Computed values

Within PBEsol, NbO [Pm-3m, no. 221] (external pressure of 10 GPa) is found to have an electron-phonon coupling parameter of 0.448 and a 300 K electron mean free path of 9.967 nm.